Calculated properties

| compound | space group | functional | result |
|---|---|---|---|
| AmIBr | Pnma | r²SCAN+rVV10 | Br 4p-band center vs. VBM (occupied states) -4.63 eV |
| KCmGeS$_{4}$ | P2$_{1}$ | r²SCAN+rVV10 | Ge 4s-band center vs. VBM (occupied states) -9.80 eV; electron occupation of the 4p subshell per germanium atom 2.2; electron occupation of the 3p subshell per sulfur atom 4.7; S 3p-band center vs. VBM (occupied states) -1.83 eV |
| CeAuBr$_{6}$ | C2/m | r²SCAN+rVV10 | Br 4p-band center vs. VBM (occupied states) -2.40 eV |
| Ba$_{5}$Sn$_{2}$Sb$_{6}$ | Pbam | r²SCAN+rVV10 | Sb 5s-band center vs. VBM (occupied states) -8.62 eV; electron occupation of the 5p subshell per antimony atom 4.3; Sb 5p-band center vs. VBM (occupied states) -1.69 eV |
| K$_{3}$LiPu$_{2}$S$_{6}$ | C2/m | r²SCAN+rVV10 | S 3p-band center vs. VBM (occupied states) -1.84 eV |
| Fe$_{2}$SbI$_{8}$ | Cm | r²SCAN+U+rVV10 | I 5p-band center vs. VBM (occupied states) -1.83 eV |
| Tl3WBr6 | P21/c | r²SCAN+U+rVV10 | Br 4p-band center vs. VBM (occupied states) -2.31 eV |